DFT results

formula & space group & functional & result \\
\hline
tetragonal Mg6PdIn & P4/mmm, #123 & r2SCAN & electric field gradient Vzz at Pd -0.59 ×10²¹ V/m²; ηQ(Pd) 0.00; Pd quadrupolar coupling constant CQ (absolute value) 9.41 MHz; max. NQR freq. (Pd) 2.82 MHz; electric field gradient Vzz at In 3.60 ×10²¹ V/m²; ηQ(In) 0.00 \\
trigonal ZnSiF6 & P-31c, #163 & r2SCAN & electric field gradient Vzz at Zn -1.51 ×10²¹ V/m²; ηQ(Zn) 0.00; Zn quadrupolar coupling constant CQ (absolute value) 4.46 MHz; max. NQR freq. (Zn) 1.34 MHz; electric field gradient Vzz at Si -0.152 ×10²¹ V/m²; ηQ(Si) 0.00 \\
La2AgAl3 & P63/mmc & r2SCAN & electric field gradient Vzz at Al 1.76 ×10²¹ V/m²; ηQ(Al) 0.08; Al quadrupolar coupling constant CQ (absolute value) 6.25 MHz; max. NQR freq. (Al) 1.87 MHz \\
NiPd2Te2 & Ibam & r2SCAN & electric field gradient Vzz at Ni 2.95 ×10²¹ V/m²; ηQ(Ni) 0.55; Ni quadrupolar coupling constant CQ (absolute value) 11.6 MHz; max. NQR freq. (Ni) 6.06 MHz; electric field gradient Vzz at Pd -2.90 ×10²¹ V/m²; ηQ(Pd) 0.95 \\
rhombohedral Na2LiAsBr6 & R3, #146 & r2SCAN+rVV10 & electric field gradient Vzz at Li 0.018 ×10²¹ V/m²; ηQ(Li) 0.00; Li quadrupolar coupling constant CQ (absolute value) 0.017 MHz; max. NQR freq. (Li) 0.009 MHz; electric field gradient Vzz at As -0.28 ×10²¹ V/m²; ηQ(As) 0.00 \\
monoclinic Cs2Hg5 & C2/m, #12 & r2SCAN & electric field gradient Vzz at Cs 3.47 ×10²¹ V/m²; ηQ(Cs) 0.75; Cs quadrupolar coupling constant CQ (absolute value) 0.288 MHz; max. NQR freq. (Cs) 0.058 MHz \\
Zr2Fe2In & Cmmm & r2SCAN & electric field gradient Vzz at Zr -2.80 ×10²¹ V/m²; ηQ(Zr) 0.41; Zr quadrupolar coupling constant CQ (absolute value) 11.9 MHz; max. NQR freq. (Zr) 3.46 MHz; electric field gradient Vzz at Fe 6.31 ×10²¹ V/m²; ηQ(Fe) 0.53 \\
orthorhombic LaMnSi2 & Pnma, #62 & r2SCAN & electric field gradient Vzz at La -4.02 ×10²¹ V/m²; ηQ(La) 0.55; La quadrupolar coupling constant CQ (absolute value) 20.0 MHz; max. NQR freq. (La) 4.15 MHz; electric field gradient Vzz at Mn -2.67 ×10²¹ V/m²; ηQ(Mn) 0.50 \\
rhombohedral Sr3YPd8 & R3m, #160 & r2SCAN & electric field gradient Vzz at Y -0.19 ×10²¹ V/m²; ηQ(Y) 0.00 \\
Ba2MgAu6Al & R-3m & r2SCAN & electric field gradient Vzz at Ba -3.53 ×10²¹ V/m²; ηQ(Ba) 0.00; Ba quadrupolar coupling constant CQ (absolute value) 20.2 MHz; max. NQR freq. (Ba) 10.1 MHz; electric field gradient Vzz at Mg -2.73 ×10²¹ V/m²; ηQ(Mg) 0.00 \\
Li3AsSe4 & Pmn21 & r2SCAN & electric field gradient Vzz at As 0.55 ×10²¹ V/m²; ηQ(As) 0.98; As quadrupolar coupling constant CQ (absolute value) 4.11 MHz; max. NQR freq. (As) 2.36 MHz \\
monoclinic LiGa2SbO6 & C2/c, #15 & r2SCAN & electric field gradient Vzz at Li 0.033 ×10²¹ V/m²; ηQ(Li) 0.46; Li quadrupolar coupling constant CQ (absolute value) 0.032 MHz; max. NQR freq. (Li) 0.016 MHz; electric field gradient Vzz at Ga -6.71 ×10²¹ V/m²; ηQ(Ga) 0.85 \\
orthorhombic BaSrPdAu & Amm2, #38 & r2SCAN & electric field gradient Vzz at Ba -1.58 ×10²¹ V/m²; ηQ(Ba) 0.40; Ba quadrupolar coupling constant CQ (absolute value) 9.04 MHz; max. NQR freq. (Ba) 4.64 MHz; electric field gradient Vzz at Sr -2.02 ×10²¹ V/m²; ηQ(Sr) 0.41 \\
monoclinic Rb3Sc2PaS6 & C2/m, #12 & r2SCAN+rVV10 & electric field gradient Vzz at Sc 0.26 ×10²¹ V/m²; ηQ(Sc) 0.12; Sc quadrupolar coupling constant CQ (absolute value) 1.38 MHz; max. NQR freq. (Sc) 0.296 MHz \\
Mg2CrPd8 & C2/m & r2SCAN & electric field gradient Vzz at Mg -0.39 ×10²¹ V/m²; ηQ(Mg) 0.09; Mg quadrupolar coupling constant CQ (absolute value) 1.89 MHz; max. NQR freq. (Mg) 0.566 MHz \\
CrPO4 & Pnma & r2SCAN+U & electric field gradient Vzz at Cr -7.45 ×10²¹ V/m²; ηQ(Cr) 0.74; Cr quadrupolar coupling constant CQ (absolute value) 27.0 MHz; max. NQR freq. (Cr) 14.7 MHz; electric field gradient Vzz at P -1.88 ×10²¹ V/m²; ηQ(P) 0.68 \\
CaGaAl2 & Pnma & r2SCAN & electric field gradient Vzz at Ca -0.35 ×10²¹ V/m²; ηQ(Ca) 0.35; Ca quadrupolar coupling constant CQ (absolute value) 0.350 MHz; max. NQR freq. (Ca) 0.074 MHz; electric field gradient Vzz at Ga -2.74 ×10²¹ V/m²; ηQ(Ga) 0.24 \\
hexagonal Y3Mg3CuZnGa & P-6, #174 & r2SCAN & electric field gradient Vzz at Cu 0.29 ×10²¹ V/m²; ηQ(Cu) 0.00; Cu quadrupolar coupling constant CQ (absolute value) 1.54 MHz; max. NQR freq. (Cu) 0.768 MHz; electric field gradient Vzz at Zn -1.29 ×10²¹ V/m²; ηQ(Zn) 0.00 \\
Er(OH)3 & P63/m & r2SCAN & electric field gradient Vzz at O 12.7 ×10²¹ V/m²; ηQ(O) 0.05; O quadrupolar coupling constant CQ (absolute value) 7.83 MHz; max. NQR freq. (O) 2.35 MHz; electric field gradient Vzz at H 4.50 ×10²¹ V/m²; ηQ(H) 0.01 \\
tetragonal ScTaAl2 & P4/mmm, #123 & r2SCAN & electric field gradient Vzz at Sc -0.32 ×10²¹ V/m²; ηQ(Sc) 0.00; Sc quadrupolar coupling constant CQ (absolute value) 1.72 MHz; max. NQR freq. (Sc) 0.369 MHz; electric field gradient Vzz at Ta 14.8 ×10²¹ V/m²; ηQ(Ta) 0.00 \\
orthorhombic Y2OSe2 & Ibam, #72 & r2SCAN & electric field gradient Vzz at Y 7.98 ×10²¹ V/m²; ηQ(Y) 0.99; electric field gradient Vzz at O -0.68 ×10²¹ V/m²; ηQ(O) 0.04; O quadrupolar coupling constant CQ (absolute value) 0.419 MHz; max. NQR freq. (O) 0.126 MHz \\
tetragonal Cu5Zn4 & I4/mmm, #139 & r2SCAN & electric field gradient Vzz at Zn 0.60 ×10²¹ V/m²; ηQ(Zn) 0.76; Zn quadrupolar coupling constant CQ (absolute value) 1.77 MHz; max. NQR freq. (Zn) 0.487 MHz \\
tetragonal ScNi2IrB & P4/mmm, #123 & r2SCAN & electric field gradient Vzz at Sc 3.15 ×10²¹ V/m²; ηQ(Sc) 0.00; Sc quadrupolar coupling constant CQ (absolute value) 16.8 MHz; max. NQR freq. (Sc) 3.59 MHz; electric field gradient Vzz at Ni -2.12 ×10²¹ V/m²; ηQ(Ni) 0.29 \\
cubic Y12Cu6In & Im-3, #204 & r2SCAN & electric field gradient Vzz at Y -3.45 ×10²¹ V/m²; ηQ(Y) 0.38; electric field gradient Vzz at Cu 7.11 ×10²¹ V/m²; ηQ(Cu) 0.87; Cu quadrupolar coupling constant CQ (absolute value) 37.8 MHz; max. NQR freq. (Cu) 21.1 MHz \\
C6H3CsN2O6 & P-1 & r2SCAN+rVV10 & electric field gradient Vzz at Cs 8.37 ×10²¹ V/m²; ηQ(Cs) 0.94; Cs quadrupolar coupling constant CQ (absolute value) 0.694 MHz; max. NQR freq. (Cs) 0.135 MHz \\
rhombohedral La2Mg16Bi & R3m, #160 & r2SCAN & electric field gradient Vzz at Bi -36.3 ×10²¹ V/m²; ηQ(Bi) 0.00; Bi quadrupolar coupling constant CQ (absolute value) 371 MHz; max. NQR freq. (Bi) 61.8 MHz \\
KFeTc2O8 & C2/m & r2SCAN+U & electric field gradient Vzz at Tc 2.33 ×10²¹ V/m²; ηQ(Tc) 0.31; Tc quadrupolar coupling constant CQ (absolute value) 7.28 MHz; max. NQR freq. (Tc) 1.20 MHz \\
orthorhombic YPtGa & Pnma, #62 & r2SCAN & electric field gradient Vzz at Y 2.49 ×10²¹ V/m²; ηQ(Y) 0.37; electric field gradient Vzz at Ga 8.05 ×10²¹ V/m²; ηQ(Ga) 0.10; Ga quadrupolar coupling constant CQ (absolute value) 33.3 MHz; max. NQR freq. (Ga) 16.7 MHz \\
tetragonal TaZnGaAl & I-4m2, #119 & r2SCAN & electric field gradient Vzz at Al 4.71 ×10²¹ V/m²; ηQ(Al) 0.00; Al quadrupolar coupling constant CQ (absolute value) 16.7 MHz; max. NQR freq. (Al) 5.00 MHz \\
rhombohedral La8PtSe4S3 & R-3m, #166 & r2SCAN+rVV10 & electric field gradient Vzz at S -1.09 ×10²¹ V/m²; ηQ(S) 0.42; S quadrupolar coupling constant CQ (absolute value) 1.83 MHz; max. NQR freq. (S) 0.940 MHz \\
orthorhombic Sr2Rh2ZnIn & Ibam, #72 & r2SCAN & electric field gradient Vzz at Sr 0.39 ×10²¹ V/m²; ηQ(Sr) 0.34; Sr quadrupolar coupling constant CQ (absolute value) 2.91 MHz; max. NQR freq. (Sr) 0.480 MHz; electric field gradient Vzz at Rh -1.72 ×10²¹ V/m²; ηQ(Rh) 0.94 \\
tetragonal NbFe2B2 & I4/mmm, #139 & r2SCAN & electric field gradient Vzz at B -0.37 ×10²¹ V/m²; ηQ(B) 0.00; B quadrupolar coupling constant CQ (absolute value) 0.363 MHz; max. NQR freq. (B) 0.181 MHz \\